| Crystal | Space group | Method | Result |
|---|---|---|---|
| monoclinic Na2SbAsSe4 | C2 | r2SCAN+rVV10 | magnetic moment 0.00 μ_B/atom |
| monoclinic yttrium digermanate (Y2Ge2O7) | C2/m | DFT (PBE) | density ρ 4.54 g/cm³; decomposition energy (negative if stable) -35 meV/atom; cohesive energy (E_coh) 6.02 eV atom⁻¹ |
| cubic Rh3La4 | I-43d | PBEsol, Reuss's bound at 300 K | Reuss-averaged bulk modulus at room temperature (PBEsol) 64.4 GPa |
| trigonal IrMo | P-3m1 | SevenNet-0 (machine-learned potential) | formation energy per atom -0.07 eV atom⁻¹ |
| triclinic trisodium niobate (Na3NbO4) | P1 | DFT (r2SCAN) | formation energy per atom -2.35 eV atom⁻¹ |
| cubic TaBa2SbO6 | Fm-3m | r2SCAN+rVV10, calibrated | antimony-121 chemical isomer shift -11.84 mm/s |
| KBaHgBi | F-43m | DFT (r2SCAN) | density ρ 6.54 g/cm³; decomposition energy (negative if stable) -23 meV/atom; cohesive energy (E_coh) 2.17 eV atom⁻¹ |
| MnCr2O2F4 | P42/mnm | r2SCAN+U+rVV10 | density ρ 4.42 g/cm³ |